Calculated properties

Task: estimate the r²SCAN result for Ti4AsTe5 [C2/m].
Answer: intensity reflection coefficient at 450 nm 39 %, intensity reflection coefficient at 550 nm 34 %, intensity reflection coefficient at 633 nm 40 % and intensity reflection coefficient at 650 nm 41 %

Q: What does r2SCAN+U give for PuRhCdO6 [P-31c]?
A: The atomic volume is 13 Å3/atom.